{"formula": "AlSbO4", "sg": "Cmmm", "case": "temperature: 300", "xc": "r²SCAN", "c-axis lattice thermal conductivity at 300 K from the Boltzmann transport equation with r2SCAN [W/(m·K)]": 57.86}
{"formula": "Lu₂Be₂CoGaO₈", "sg": "P2₁/c, monoclinic", "case": "temperature: 300", "xc": "r²SCAN", "c-axis lattice thermal conductivity at 300 K from the Boltzmann transport equation with r2SCAN [W/(m·K)]": 8.96}
{"formula": "SnONH", "sg": "C2/m", "case": "temperature: 300", "xc": "r2SCAN+rVV10", "c-axis lattice thermal conductivity at 300 K from the Boltzmann transport equation with r2SCAN [W/(m·K)]": 50.07}
{"formula": "TaOBr₂", "sg": "C2/m, monoclinic", "case": "temperature: 300", "xc": "r2SCAN+rVV10", "c-axis lattice thermal conductivity at 300 K from the Boltzmann transport equation with r2SCAN [W/(m·K)]": 12.73}
{"formula": "ordered Mg₀.₅Zn₀.₅Sb₂", "sg": "Pc, monoclinic", "case": "temperature: 300", "xc": "r²SCAN", "c-axis lattice thermal conductivity at 300 K from the Boltzmann transport equation with r2SCAN [W/(m·K)]": 4.01}